1. MgCr4S8 [R-3m]: DFT-r2SCAN states at the Fermi level per eV per atom of its element (Cr 3d) 0.34, states at the Fermi level per eV per atom of its element (S 3p) 0.35
2. Ca5Ge3H [No. 140]: DFT-r2SCAN states at the Fermi level per eV per atom of its element (Ca 3d) 0.30, states at the Fermi level per eV per atom of its element (Ge 4s) 0.002, states at the Fermi level per eV per atom of its element (Ge 4p) 0.80, states at the Fermi level per eV per atom of its element (H 1s) 0.002